Calculated properties

| compound | space group | method | result |
|---|---|---|---|
| PuCd2O5 | Cmcm | r²SCAN+U | average Bader charge of Cd 1.38 e; average Bader charge of Pu 2.71 e; average Bader charge of O -1.09 e |
| Pu3NpRb3S8 | R-3m | r²SCAN+rVV10 | me* in the ab plane 2.4 mₑ |